DFT (r2SCAN) predicts that eta-UO3 (at 600 K) has a frequency below which phonons contribute 50% of κ_L in 100 nm grains of 60 1/cm and a frequency below which phonons contribute 90% of κ_L in 100 nm grains of 654 1/cm.

DFT (r2SCAN) predicts that tetragonal YSc(AsO4)2 in I-4m2 (at 600 K) has a frequency below which phonons contribute 50% of κ_L in 100 nm grains of 89 1/cm and a frequency below which phonons contribute 90% of κ_L in 100 nm grains of 262 1/cm.